compound & symmetry & method & BSE absorption cross-section at the first O K-edge peak [Mb] \\
\hline
bismuth scandate & R3c & the Bethe-Salpeter equation for an X-ray absorption spectrum (on r2SCAN's bands) & 2.76 \\